Computed values

r²SCAN+rVV10 run on C20H26O16Zn2(1-10) slab (P-1), O (out of ZnC3HO2) termination above H, C, O, ZnC3HO (out of ZnC3HO2) and CO finished: E_surf = 0.27 J/m^2
r²SCAN+U run on TlFeO4C (P2/c) finished: maximum local magnetic moment = 3.93 Bohr magnetons, Js = 0.00 T, ferromagnetic stabilization energy relative to the lowest competing magnetic order = -175 meV per magnetic atom
r2SCAN run on Ni9Hf2Sc (R-3m) finished: magnetization M = 0.06 μB/atom
MACE-MPA-0 (machine-learned potential) run on MgIn2SnO6 (R3) finished: B0 = 144 GPa
r²SCAN+rVV10 run on C15H8Cl4N2O (P-1) finished: mean atomic volume = 11.6 Å3/atom
MS0 run on AgYSr2F8 (I4/mmm) (remark: doubtful) finished: hole eff. mass (directional harmonic avg.) = 7.559 m0
r²SCAN+U+rVV10 run on Cs2Mn3Cl8 (C2/m) finished: CBM effective mass = 0.56 m0
HSE06 + spin-orbit coupling run on cuprite-type silver oxide, free holes finished: peak thermoelectric power factor per relaxation time at 300 K = 8.2 ×10¹⁰ W/(m K² s), peak thermoelectric power factor per relaxation time at 600 K = 27 ×10¹⁰ W/(m K² s), peak thermoelectric power factor per relaxation time at 900 K = 48 ×10¹⁰ W/(m K² s)
r2SCAN run on Ba2NbOS3 (Immm) finished: orbital-resolved DOS at EF for Ba 5d (eV⁻¹ per Ba atom) = 0.027, orbital-resolved DOS at EF for Nb 4d (eV⁻¹ per Nb atom) = 1.00, orbital-resolved DOS at EF for O 2p (eV⁻¹ per O atom) = 0.018, orbital-resolved DOS at EF for S 3p (eV⁻¹ per S atom) = 0.096
r2SCAN run on Ag5Y2 (Ibam) finished: Ag–Ag nearest-neighbor distance = 2.82 Å, shortest Y–Ag bond length = 3.07 Å
HSE06 run on Cd0.733Mg0.267CN2 (R-3m), chemically disordered alloy finished: calculated Eg^SOC = 3.88 eV, calculated minimum direct energy gap = 3.93 eV, calculated band-gap bowing = 1.46 eV
r2SCAN run on RuPdPt2 (P4/mmm) (remark: metallic, and in good metals electrons carry most of the heat) finished: K/G = 2.50, longitudinal wave velocity = 4.85 km s⁻¹, transverse speed of sound = 2.48 km s⁻¹, mean acoustic wave velocity = 2.77 km s⁻¹, Debye temperature (ΘD) = 337 K, κL,min = 0.91 W/m·K